Computed values

| formula | symmetry | system | theory | remark | result |
|---|---|---|---|---|---|
| GaLa₂Pt₉ | Cmmm | - | r2SCAN | - | mean Bader basin volume (La) 20.0 Å³; mean Bader basin volume (Pt) 18.9 Å³; mean Bader basin volume (Ga) 12.6 Å³ |
| PbMgSe2 | R-3m | - | r²SCAN+rVV10 | - | shear modulus 33 GPa; Young's modulus 84 GPa |
| AuO₂Y | R3̄m | n-type carriers | HSE06+SOC | - | Seebeck coefficient at 600 K (doping 1e+18 per cm³) -589 μV/K; Seebeck coefficient at 600 K (doping 1e+19 per cm³) -391 μV/K; Seebeck coefficient at 600 K (doping 1e+20 per cm³) -202 μV/K; Seebeck coefficient at 600 K (doping 1e+21 per cm³) -64 μV/K |
| Al₂CaSe₄ | I422 | - | PET-OMAD-S (machine-learned potential) | - | volume 24.3 Å³ per atom |
| Mg2MnTe3 | Cc | - | r2SCAN | - | mean spins with what they induce (Mn) 4.94 μB |
| half-Heusler RuSbTa | - | - | r2SCAN | - | shear modulus 77.9 GPa; Young's modulus 206 GPa; Poisson ratio 0.32; density 11.5 g/cm³; hydrostatic bulk modulus 192 GPa; universal anisotropy index 0.00 |
| AgCd2GaTe4 | I-42m | +1% biaxial strain in the (001) plane, other dimensions held | HSE06 | without LO-TO splitting | top optical phonon 192 cm⁻¹ |
| delafossite copper indium oxide | - | missing Cu atom | r²SCAN with HSE06 band edges | - | unpaired electrons (charge 0) 1; unpaired electrons (charge -1) 0.00 |
| LaAu2AlGe | P4/nmm | - | r2SCAN | - | states at Fermi level with spin-orbit coupling 0.34 per eV per atom |
| GeO₄Pd | C2/m | Pd-on-Ge antisite, in equilibrium with the host's decomposition products | r²SCAN+rVV10 with HSE06 band edges | Its formation energy is below zero at every Fermi level, so either the crystal takes up this defect in bulk, or a competing phase that would limit it isn't listed | formation energy with Fermi level in mid gap -0.40 eV |
| Cl₈H₂MnPb | C2/m | - | r²SCAN+U+rVV10 | - | field gradient Vzz (H) 1.33 ×10²¹ V/m²; field gradient's asymmetry (H) 0.08; quadrupole coupling size (H) 0.092 MHz; highest NQR line (H) 0.071 MHz |
| monoclinic zirconium oxide | - | defect pair of a La-for-Zr substitution and a Si-for-Zr substitution | HSE06 | the host may rearrange around La_Zr–Si_Zr(+2); the host may rearrange around La_Zr(+1) | binding energy (positive if they attract) (La_Zr(+1) + Si_Zr(+1) → La_Zr–Si_Zr(+2)) 0.82 eV |
| BaN₄WZr | P2₁/m | - | HSE06 | - | calculated band gap 2.84 eV |
| chalcopyrite-type zinc tin diphosphide | - | Nb-for-Sn substitution, 1-in-8 replacement | HSE06 | - | calculated gap between filled and empty levels 0.660 eV; net spin moment of the cell 1 μB; largest spin moment on one atom 0.668 μB |
| NSc₂Te | R3̄m | - | r2SCAN | - | shear modulus 69.3 GPa; Young's modulus 173 GPa; Poisson ratio 0.25; density 5.54 g/cm³; hydrostatic bulk modulus 115 GPa; universal anisotropy index 0.04 |
| C₂K₂Pd | P3̄m1 | n-type carriers | HSE06+SOC | - | Seebeck coefficient at 600 K (doping 1e+18 per cm³) -586 μV/K; Seebeck coefficient at 600 K (doping 1e+19 per cm³) -388 μV/K; Seebeck coefficient at 600 K (doping 1e+20 per cm³) -200 μV/K; Seebeck coefficient at 600 K (doping 1e+21 per cm³) -63 μV/K |
| Sn3Pb2Si3 | P3m1 | +1% biaxial strain in the (10-10) plane | r2SCAN | - | calculated band gap 0.00 eV |
| CuFeZn | Pbcm | - | r2SCAN | - | plasma frequency 4.66 eV; rms Fermi velocity 4.91 ×10⁵ m/s; resistivity times mean free path 12.1 ×10⁻¹⁶ Ω m²; lowest plasma frequency 2.30 eV; highest plasma frequency 5.89 eV; resistivity times mean free path along best axis 7.72 ×10⁻¹⁶ Ω m² |
| Rb₂SnTe₃ | P1̄ | - | r²SCAN+rVV10 | - | band centre from the valence band top (filled shells, Te 5s) -9.95 eV; electrons per atom (filled shells, Te 5p) 4.7; band centre from the valence band top (filled shells, Te 5p) -1.20 eV |
| C₁₆H₁₁Cl₃O₅ | P1̄ | - | r²SCAN+rVV10 shifted to the HSE06 gap | - | refractive index at 589 nm (at 42° from b) 1.63; refractive index at 589 nm (at 50° from b) 2.19; refractive index at 589 nm (at 30° from c) 2.69 |
| In₃MoPt₁₂ | P4/mmm | - | r2SCAN | - | elastic constant (C11) 313 GPa; elastic constant (C12) 191 GPa; elastic constant (C13) 190 GPa; elastic constant (C33) 303 GPa; elastic constant (C44) 91.3 GPa; elastic constant (C66) 96.1 GPa |
| GaIrRhZn | F4̄3m | - | r2SCAN | - | lowest optical phonon at the zone centre (negative if imaginary) 165.4 cm⁻¹ |
| PuS₄Th | P4/mmm | - | r2SCAN | - | energy above hull 28 meV/atom; cohesive energy 5.55 eV/atom; density 7.02 g/cm³; formation energy with spin-orbit coupling -2.054 eV/atom |
| Br₆I₂K₃U | C2/m | - | r²SCAN+U | - | electron density of states mass 7.8 m_e; effective density of conduction states at 300 K 5.4e+20 per cm³; distance to the next conduction band of its spin 0.04 eV; distance to the conduction bottom of the other spin 0.74 eV; hole mass 11 m_e; hole density of states mass 9.1 m_e |
| GaMnRuZn | F4̄3m | ↑↑↓↓ spin order | PBEsol | - | density of states within about 0.4 eV of the Fermi level 0.740 states/eV per atom; largest spin moment on one atom 2.791 μB; energy relative to the parallel start 209.6 meV per Mn atom |
| BaLu₂O₁₀Si₃ | P2₁/m | - | r2SCAN | - | hole mass (at 12° from [10−1]) 7.4 m_e; hole mass (along b) 8.2 m_e; hole mass (at 2° from [101]) 13 m_e |
| In2Ga2AlN5 | R3m | - | mBJ | - | hole mass (harmonic mean over directions) 0.613 m_e |
| AlAuSi₂ | C2/m | - | r2SCAN | - | density 6.21 g/cm³; energy above competing phases 52 meV/atom; states at Fermi level 0.14 per eV per atom |
| CuAg | P-6m2 | - | PET-OMAD-S (machine-learned potential) | - | lowest optical phonon at the zone centre (negative if imaginary) 92.55 cm⁻¹ |
| cinnabar-type mercury(II) selenide | - | As-for-Se substitution | r²SCAN+rVV10 with HSE06 band edges | further charges may be stable | emission width at 300 K (electron capture at charge 0) 0.28 eV |
| Pd₃S₈ | R3̄ | neutral native Pd interstitial, 33-atom simulation cell, S-rich chemical potentials | PBEsol | - | defect formation energy 0.15 eV |
| CuFeRh₄ | P4/mmm | - | r2SCAN | - | states at the Fermi level per eV per atom of its element (Fe 3d) 0.61; states at the Fermi level per eV per atom of its element (Rh 4d) 1.58; states at the Fermi level per eV per atom of its element (Cu 3d) 0.48 |